1. TeO₂Cl₂ (P4/mmm): rev-vdW-DF2 cell volume V 115.6 Å³, number of formula units Z 1
2. SiCO₄ (I4̄m2): r²SCAN+rVV10 cell volume V (Z = 2) 142.9 Å³
3. Nb2F5 (Im-3m): r2SCAN meta-GGA conventional cell volume 551.9 Å³, number of atoms in the cell 42
4. CoVS₃ (P2₁/m): SevenNet-0 (machine-learned potential) unit cell volume (10 atoms) 151.3 Å³, volume per atom 15.13 Å³
5. Ti₂BiSb₃ (Fmm2): HISS volume of the conventional unit cell (Z = 4) 517.6 Å³, volume per atom 21.56 Å³
6. CsScMnBr₆ (P312): r2SCAN meta-GGA cell volume (Z = 1) 341.6 Å³, volume per atom 37.95 Å³
7. CoAg₂Cu₃Sn₆ (P3m1): DFT (PBEsol) unit-cell volume (Z = 1) 230.1 Å³
8. Ca3NF3 (P21/m): r2SCAN meta-GGA cell volume V (14 atoms) 211.9 Å³, volume per atom 15.13 Å³